DFT results

1. CsFeMo2O8 (space group #164): r²SCAN+U cell volume V 227.9 Å³, number of formula units Z 1
2. YInN2 (space group #123): PET-OMAD-S (machine-learned potential) volume of the conventional unit cell 54.24 Å³, number of formula units Z 1
3. ZrPtRuZn (space group #216): PET-OMat-S (machine-learned potential) cell volume 257.0 Å³, number of atoms in the cell 16
4. RuIr3 (space group #166): SevenNet-0 (machine-learned potential) cell volume (hexagonal axes) 173.2 Å³, number of atoms in the cell 12, volume per atom 14.43 Å³
5. KY2NbO6 (space group #146): OFR2 cell volume (hexagonal axes) 433.1 Å³, number of formula units Z 3, volume per atom 14.44 Å³
6. V6Nb (space group #148): PBEsol volume of the unit cell (hexagonal axes, Z = 3) 286.2 Å³, volume per atom 13.63 Å³
7. Zr5CSb3 (space group #193): r2SCAN unit cell volume (Z = 2) 359.3 Å³, volume per atom 19.96 Å³
8. Ga2Al2PAs3 (space group #156): r2SCAN unit-cell volume 177.7 Å³, number of formula units Z 1
9. α-GeTe: LDA cell volume (hexagonal axes) 154.2 Å³, number of atoms in the cell 6, volume per atom 25.69 Å³
10. CuGeNO (space group #26): r²SCAN+D3(BJ)-ATM unit-cell volume (8 atoms) 104.0 Å³, volume per atom 13.01 Å³
11. Mn3NiN (space group #123): PBE conventional cell volume (Z = 1) 54.09 Å³, volume per atom 10.82 Å³
12. NaMnCd3P3 (space group #6): r²SCAN+rVV10 unit-cell volume 341.6 Å³, number of atoms in the cell 16
13. VSnS4 (space group #12): r²SCAN+rVV10 unit cell volume 248.0 Å³, number of atoms in the cell 12
14. Cd2ZnTeO6 (space group #14): r2SCAN cell volume V 231.6 Å³, number of formula units Z 2, volume per atom 11.58 Å³
15. CuGaO2 (space group #156): PBE unit-cell volume (Z = 1) 50.23 Å³
16. hcp Ag: r2SCAN unit cell volume (2 atoms) 34.68 Å³
17. Mg3HgSe4 (space group #215): r2SCAN unit cell volume 215.9 Å³, number of formula units Z 1
18. RhAg4 (space group #87): BLYP cell volume V (10 atoms) 183.0 Å³, volume per atom 18.30 Å³
19. ordered In0.5Ga0.5N (space group #166): TPSS cell volume (hexagonal axes, 12 atoms) 134.7 Å³
20. AuAlCr4S8 (space group #216): r2SCAN volume of the unit cell (56 atoms) 1019 Å³, volume per atom 18.20 Å³
21. antifluorite Li2S (space group Fm-3m): PBEsol conventional cell volume (Z = 4) 180.9 Å³
22. SnSi3 (space group #25): GFN1-xTB (tight binding) unit cell volume 192.0 Å³, number of formula units Z 2, volume per atom 23.99 Å³
23. Nd2BiO2 (space group #139): PBEsol unit cell volume (10 atoms) 210.1 Å³, volume per atom 21.01 Å³
24. HfMo2 (space group #227): PBE unit-cell volume 434.9 Å³, number of atoms in the cell 24